First-principles data

crystal  symmetry  case  observed  method  remark  result
BaAu2P4  Fddd  P vacancy, in the growth that favours it most  -  r2SCAN with HSE06 band edges  -  defect formation energy at the valence band maximum (q = +1) 1.21 eV; defect formation energy at the valence band maximum (q = 0) 1.51 eV; defect formation energy at the valence band maximum (q = -1) 1.85 eV
La₂NiPd  P4/mmm, #123  -  -  HSE12s  -  calculated band-gap energy 0.0 eV
Cs₃NbPoS₃  R3m, #160  -  -  r2SCAN+rVV10  -  energy separation between the two highest valence bands 0.00 eV
MnRh₃Ga₂  P3̄m1, #164  spins up-up-down-down  -  DFT (r2SCAN)  -  net magnetic moment μ 0.0 Bohr magnetons per atom
La2TiO5  Pnma  -  -  r2SCAN+SOC  -  energy separation of the spin-split valence bands 0.00 meV; spin-splitting parameter α of the valence band 0.00 eV Å; CB spin splitting 0.00 meV; k-linear conduction-band spin-splitting coefficient 0.00 eV Å
Zr₅CN₄  R3̄m, #166  -  -  DFT (r2SCAN)  -  plasma frequency ωp 6.93 eV; RMS Fermi velocity 8.71 ×10⁵ m/s; ρ0 × λ 9.36 ×10⁻¹⁶ Ω m²; minimum plasma energy ħω_p 6.48 eV; largest principal value of ωp 7.14 eV; resistivity scaling figure of merit ρλ for the best axis 8.84 ×10⁻¹⁶ Ω m²
GeSiC  Ima2, #46  at 4.5 GPa  -  hybrid DFT (HSE06)  -  volume per atom 13 Å³ per atom
NiIr₃Si₃As  R3, #146  no spin  -  DFT (r2SCAN)  -  crystal density 12.15 g cm⁻³; cohesive energy Ec 5.64 eV atom⁻¹; density of states at the Fermi level 0.375 per eV per atom
BaSrMgB₂O₆  Cm, #8  -  -  HSE06+BSE  -  real part of the complex refractive index at 589 nm with excitonic effects 1.879
Co₃Mn₅O₉  P2₁, #4  -  -  r2SCAN+U  -  crystal density 4.90 g cm⁻³; E_hull (compound itself excluded from the hull) 117 meV/atom
Ba₃Zn₂In₂  C2/m, #12  -  -  DFT (r2SCAN)  -  per-atom electron population of the occupied Ba(5p) states 6.0; barycentre of the filled part of the Ba 5p band referenced to the Fermi energy -14.10 eV; per-atom electron population of the occupied Zn(3d) states 10; barycentre of the filled part of the Zn 3d band referenced to the Fermi energy -7.30 eV; per-atom electron population of the occupied In(5s) states 1.6; barycentre of the filled part of the In 5s band referenced to the Fermi energy -4.99 eV
MgSO₄  I4̄, #82  -  MgSO4 (orthorhombic): formation enthalpy = -1278.2 kJ/mol, or -2.2079 eV/atom (298 K)  DFT (PBEsol)  -  formation enthalpy -2.0 eV atom⁻¹
Ti₂Pt₃Cu₄  C2/m, #12  -  -  DFT (r2SCAN)  -  density of states at the Fermi level with spin-orbit coupling 0.36 per eV per atom; atomization energy per atom with SOC 5.01 eV atom⁻¹
FeB₂O₄(010) surface  P1̄, #2  top layer O, then B  -  r2SCAN+U  -  change in distance of the outermost O atoms from the slab midplane on relaxation -0.02 angstrom
type-A CoSi₂ contact on Si(111), CoSi₂(111)∥Si(111), with C dopant atoms on interfacial Si sites  -  1.95×10¹⁴ per cm²  -  DFT (r2SCAN)  another sort of site lies lower; the contact is strongly strained; a lone dopant may differ; an idealized interface; this method failed its lab check  ΔE vs. main interface site (Si site, Si interior) 0.07 eV; relative energy ΔE (Si site, Si atomic layer 6, main interface site = 0) 0.05 eV; substitutional impurity energy in the third atomic plane of silicon, referenced to the principal interface site 0.00 eV; ΔE (substituting for Si in Si atomic layer 2, relative to the main interface site) 0.21 eV; ΔE vs. main interface site (Si site, atomic layer 1 of Si) 0.60 eV; E(Co site, bulk CoSi₂) − E(main interface site) 0.60 eV
NbWGaC  Pm  -  -  DFT (r2SCAN)  -  volume per atom 14 Å³ per atom
Co₂NiPt  Cmcm, #63  -  -  DFT (r2SCAN)  -  volume per atom 12 Å³ per atom
Pd₃Se(110) surface  Cmcm, #63  13.6 Å film  -  r2SCAN+SOC  doubtful: it includes the strain energy of another functional's geometry  specific surface energy 1.1 J m⁻²
Cs12Ag5BiCuV5Te24  P1  (02-1) surface  -  r2SCAN+rVV10  -  specific surface energy 0.2 J m⁻²
InSiTe₃  P3̄1m, #162  Br substitutional on Te  -  DD-RSH-CAM  further charges may be stable  (+1/0) charge transition level above the VBM 1.03 eV; (+1/0) charge transition level below the CBM 0.02 eV
BaPdZn₂  R3m, #160  -  -  DFT (r2SCAN)  -  ρλ along the worst axis 23.1 ×10⁻¹⁶ Ω m²
MnV(PO₄)₂F₂  P1̄, #2  at 300 K  -  r2SCAN+U  -  cubic anharmonic force as a percentage of the harmonic force at classical thermal displacements 14; 4ph percentage of the scattering rate of heat-carrying modes 9; percent of lattice heat conduction due to interband phonon tunneling 7
Sc₆IrSn₂  P6̄2m, #189  -  -  DFT (r2SCAN)  -  average Bader volume of Sc 13.5 Å^3; average Bader volume of Ir 40.7 Å^3; average Bader volume of Sn 40.8 Å^3
amorphous Zr70Si30 oxide  -  -  -  r2SCAN+rVV10  a learned potential made the glass  minimum thermal conductivity at 300 K (Cahill-Pohl model) 1.0 W m⁻¹ K⁻¹; high-T Cahill-Watson-Pohl minimum thermal conductivity 1.2 W m⁻¹ K⁻¹; longitudinal sound velocity 5.65 km/s; transverse elastic wave velocity 3.03 km/s